Simulation summary

Formula, Space group, System, Method, Remark, Result
9R-BaMnO3, -, -, hybrid DFT (HSE06), -, computed lowest direct bandgap 3.56 eV
ZrMn6GaPb5, P-6m2, -, hybrid DFT (HSE06), not the ground state; doubtful, cell volume per atom 21.4 Å³ per atom
rhombohedral MoPd4, R-3m, -, DFT (PBEsol), -, DOS within ~0.4 eV of E_F 1.149 states/eV per atom
δ-Ni3Sb(010), -, "top layer half a layer of Ni, then NiSb", DFT (r2SCAN), -, surface energy σ 1.58 J/m^2
Cs3Ce3MnS8, R-3m, -, r2SCAN+rVV10, -, electric field gradient V_zz at Cs -15.2 ×10²¹ V/m²; cesium electric field gradient (EFG) asymmetry parameter 0.48; modulus of the cesium nuclear quadrupole coupling e²Qq/h 1.26 MHz; highest zero-field quadrupole resonance frequency of the Cs nuclei 0.263 MHz; electric field gradient V_zz at Mn 1.35 ×10²¹ V/m²; manganese electric field gradient (EFG) asymmetry parameter 0.00
6R-PbI2, -, hole transport, r2SCAN with spin–orbit coupling, -, maximum power factor divided by relaxation time at 300 K 26 ×10¹⁰ W/(m K² s); maximum power factor divided by relaxation time at 600 K 52 ×10¹⁰ W/(m K² s); maximum power factor divided by relaxation time at 900 K 66 ×10¹⁰ W/(m K² s)
tetragonal Cu2MgAlSe4, I-42m, -, DFT (r2SCAN), -, magnetization M 0.07 μB/atom
monoclinic Hg11Ga4P4Cl16, C2/m, -, r2SCAN+rVV10, -, nearest-neighbour bond length d(Ga–Cl) 2.15 angstrom; nearest-neighbour bond length d(Hg–P) 2.37 angstrom; nearest-neighbour Hg–Hg distance 2.58 angstrom
monoclinic K2Pb2Te2S, C2/m, -, r2SCAN+rVV10, -, E_hull 89 meV atom⁻¹; E_coh 3.08 eV per atom; ρ_calc 5.02 g/cm³; SOC-corrected formation energy -0.732 eV per atom
monoclinic AgMgGaSe3, Cm, -, r2SCAN and r2SCAN+rVV10, -, max. EO coefficient r_ij 4.91 pm/V; maximum n³r 75.2 pm/V; maximum electro-optic figure of merit n³r/ε (ε along the field) 9.02 pm/V
amorphous Sc2O3, -, "native oxygen interstitial, site-to-site average", hybrid DFT (HSE06), this method failed its lab check; a learned potential made the glass, effective Hubbard U in charge state 0 1.48 eV; effective Hubbard U in charge state -1 -0.95 eV
orthorhombic TaCr2Pt8, Immm, -, DFT (r2SCAN), -, formation energy -0.44 eV per atom
monoclinic NaTlNpCl5, C2/c, -, r2SCAN+U, -, nearest-neighbour bond length d(Na–Cl) 2.64 angstrom; nearest-neighbour bond length d(Np–Cl) 2.74 angstrom; nearest-neighbour bond length d(Tl–Cl) 3.16 angstrom
orthorhombic CsOH, Cmc2_1, -, hybrid DFT (HSE06), -, computed VBM–CBM gap 5.25 eV
AuTi3S6, R-3, -, DFT (r2SCAN), -, real dielectric function ε_1(633 nm) 6.1; ε″(633 nm) 8.2
cubic Y12Co6Sn, Im-3, -, DFT (r2SCAN), -, Curie temperature 204 K; magnetic transition temperature from mean-field theory (MFT) 352 K; θ_CW 352 K
orthorhombic WRu, Imma, -, DFT (PBEsol), -, formation energy 0.26 eV per atom
ThCu2P2(0001) grown on La2Si2O7(001), -, -, r2SCAN+rVV10 with HSE06 band edges, -, valence band step from La2Si2O7 to ThCu2P2 3.35 eV; conduction band step from La2Si2O7 to ThCu2P2 -3.25 eV
rhombohedral K2LiAl3F12, R-3m, -, DFT (r2SCAN), -, formation energy -3.64 eV per atom
monoclinic Y4PI5, C2/m, -, r2SCAN+rVV10, -, cell volume per atom 32.2 Å³ per atom
rhombohedral Na3NpPu3S8, R-3m, -, hybrid DFT (HSE06), -, computed VBM–CBM gap 2.00 eV
monoclinic BeGa2GeN4, Pc, -, DFT (r2SCAN), -, highest principal lattice thermal conductivity (LTC) at 300 K from an r2SCAN phonon BTE calculation 70.24 W m⁻¹ K⁻¹; r2SCAN gain in phonon thermal conductivity at 300 K with all elements monoisotopic 11.5 %
Sr2Au5Ga3, P-4m2, -, DFT (r2SCAN), -, L* (CIELAB colour) 84; CIELAB red-green coordinate a* -3; CIELAB yellow-blue coordinate b* 9; CIELAB chroma 9
trigonal RbTlNpBr6, P-31c, -, r2SCAN+rVV10, -, nearest-neighbour bond length d(Np–Br) 2.77 angstrom; nearest-neighbour bond length d(Tl–Br) 3.29 angstrom; nearest-neighbour bond length d(Rb–Br) 3.41 angstrom
monoclinic Mn2V3O8, C2/m, temperature: 300 K, r2SCAN+U, -, cutoff frequency for 50% of the phonon heat transport 67 cm-1; cutoff frequency for 90% of the phonon heat transport 206 cm-1
triclinic C24H10Cr2F4O10P2, P-1, -, r2SCAN+rVV10, -, nearest-neighbour bond length d(H–C) 1.08 angstrom; nearest-neighbour bond length d(C–O) 1.15 angstrom; nearest-neighbour bond length d(C–F) 1.35 angstrom; nearest-neighbour C–C distance 1.39 angstrom; nearest-neighbour bond length d(C–P) 1.81 angstrom; nearest-neighbour bond length d(Cr–C) 1.86 angstrom
Au(111)/CaNb2O6(100), -, -, r2SCAN+rVV10 with HSE06 band edges, this method failed a lab check: a barrier's change between two metals on one substrate, n-type barrier height 4.44 eV; p-type barrier height 0.847 eV
rhombohedral Na4Pa3TaN8, R-3m, -, DFT (r2SCAN), -, electric field gradient V_zz at Pa 74.0 ×10²¹ V/m²; protactinium electric field gradient (EFG) asymmetry parameter 0.09; electric field gradient V_zz at Ta 13.8 ×10²¹ V/m²; tantalum electric field gradient (EFG) asymmetry parameter 0.00; modulus of the tantalum nuclear quadrupole coupling e²Qq/h 1059 MHz; highest zero-field quadrupole resonance frequency of the Ta nuclei 227 MHz
NaCaMn3Si5O14(OH), P-1, -, r2SCAN+U, -, bulk modulus divided by modulus of rigidity 1.99; longitudinal acoustic velocity 7.10 km/s; v_t 3.90 km/s; Debye-averaged speed of sound 4.34 km/s; Debye temperature T_D 578 K; minimum lattice thermal conductivity κ_min 1.7 W m⁻¹ K⁻¹
cubic TiCoNiSn, F-43m, -, DFT (r2SCAN), -, D(E_F) 0.51 per eV per atom
rhombohedral Mg2Ni3P, R-3m, -, DFT (r2SCAN), -, real dielectric function ε_1(633 nm) -6.8; ε″(633 nm) 17
orthorhombic Ag2Se, Cmcm, -, r2SCAN shifted to the HSE06 gap, -, n_a(589 nm) 3.77; refractive index along the b axis at 589 nm 3.90; real part of the refractive index for E ∥ c at 589 nm 3.09